Al7As2Sb5 [R3m, no. 160] was studied in PET-OMAD-S+D3(BJ) (machine-learned potential), where its cell volume V (hexagonal axes) equals 1110 Å³ and its number of formula units Z equals 3. Co3Pd4Ni3 [Cm, no. 8] was studied in GGA-PBEsol, where its cell volume V equals 245.2 Å³, its number of atoms in the cell equals 20 and its volume per atom equals 12.26 Å³. In6PSb4As [C2, no. 5] was studied in GGA-PBEsol, where its cell volume V (Z = 2) equals 762.5 Å³. Zn2GaAl2 [P2/m, no. 10] was studied in r²SCAN, where its cell volume V equals 82.72 Å³ and its number of atoms in the cell equals 5. Within SevenNet-0 (machine-learned potential), Mg2GeSiO6 [Cc, no. 9] is found to have a cell volume V (40 atoms) of 470.3 Å³. Within r2SCANh, Ti8OsSi15O48 [P1, no. 1] is found to have a cell volume V of 841.7 Å³ and a number of formula units Z of 1. FeSc2TaS6 [P-31m, no. 162] was studied in HSE06+D3, where its cell volume V equals 190.7 Å³ and its number of formula units Z equals 1. Within HSEsol, Fe2P-type Pt2Ge [P-62m, no. 189] is found to have a cell volume V (9 atoms) of 134.4 Å³. Ti4N3SO [Cm, no. 8] was studied in GGA-PBEsol, where its cell volume V equals 205.9 Å³ and its number of atoms in the cell equals 18. ZnNbF6 [P312, no. 149] was studied in r²SCAN, where its cell volume V (8 atoms) equals 103.8 Å³. CuAgC8As6 [Cm, no. 8] was studied in r2SCAN+D3(BJ), where its cell volume V equals 492.4 Å³ and its number of formula units Z equals 2. Within r²SCAN, WS3 [Pm-3m] is found to have a cell volume V (Z = 1) of 101.3 Å³. ZrVAs [Fmmm, no. 69] was studied in PET-MAD-S 1.6 (machine-learned potential), where its cell volume V (24 atoms) equals 400.9 Å³ and its volume per atom equals 16.71 Å³. Co3PtPdNi7 [Pmmm, no. 47] was studied in GGA-PBEsol, where its cell volume V (12 atoms) equals 134.8 Å³ and its volume per atom equals 11.24 Å³. Rb2BeO2 [I4/mmm, no. 139] was studied in r²SCAN, where its cell volume V (10 atoms) equals 208.6 Å³ and its volume per atom equals 20.86 Å³. InB3P4 [P-43m, no. 215] was studied in GGA-PBEsol, where its cell volume V (8 atoms) equals 116.9 Å³. Within r2SCAN+rVV10, KCu2TaSe4 [Ama2, no. 40] is found to have a cell volume V of 810.2 Å³ and a number of atoms in the cell of 32. Within r²SCAN, Rb4RhO5 [I4, no. 79] is found to have a cell volume V (Z = 2) of 427.0 Å³. Within r²SCAN, Sr(N3)2 (strontium azide) [C2/c, no. 15] is found to have a cell volume V of 421.1 Å³ and a number of formula units Z of 4. BaCuZn2 [Cmcm] was studied in rSCAN, where its cell volume V (16 atoms) equals 364.6 Å³. Li2EuBe2Ge2 [R-3m, no. 166] was studied in r2SCAN+rVV10, where its cell volume V (hexagonal axes, 21 atoms) equals 356.2 Å³. Within GGA-PBEsol, CaSrZnBi2 [Cmc21, no. 36] is found to have a cell volume V of 625.3 Å³ and a number of atoms in the cell of 20. NbW2Se2Te4 [P3m1, no. 156] was studied in r2SCAN+rVV10, where its cell volume V (Z = 1) equals 226.8 Å³. Within r²SCAN, VWSi2C4 [P3m1, no. 156] is found to have a cell volume V of 89.26 Å³ and a number of formula units Z of 1. Within r²SCAN, Mn2Zn [I4/mmm, no. 139] is found to have a cell volume V of 85.56 Å³, a number of atoms in the cell of 6 and a volume per atom of 14.26 Å³. CaIrAl3Ga3 [P4mm, no. 99] was studied in GGA-PBEsol, where its cell volume V (Z = 1) equals 150.6 Å³ and its volume per atom equals 18.82 Å³. Ca2TiO4 [I4/mmm, no. 139] was studied in r²SCAN, where its cell volume V equals 173.0 Å³, its number of atoms in the cell equals 14 and its volume per atom equals 12.36 Å³. Within PET-MAD-S 1.6+D3(BJ) (machine-learned potential), YFAt2 [Cm, no. 8] is found to have a cell volume V of 237.6 Å³ and a number of formula units Z of 2. Within WC, TiSi2O6 [C2, no. 5] is found to have a cell volume V of 244.1 Å³ and a number of formula units Z of 2. Within r²SCAN, ZnSnP14 [Pnma, no. 62] is found to have a cell volume V of 1359 Å³ and a number of atoms in the cell of 64. Ba2SrTi3O9 [Cm] was studied in SevenNet-l3i5 (machine-learned potential), where its cell volume V (Z = 2) equals 394.6 Å³. Cu2ZnZrSe4 [C2] was studied in r²SCAN, where its cell volume V equals 370.0 Å³ and its number of atoms in the cell equals 16.